DFT results

Calculations on CdHg4Te5 (No. 82) with PET-OMAD-S (machine-learned potential) yield a volume of the conventional unit cell (20 atoms) of 691.4 Å³.